Within r2SCAN meta-GGA, Sc7FeCl12 (space group #148) is found to have a magnetic moment per formula unit of 0.00 μB.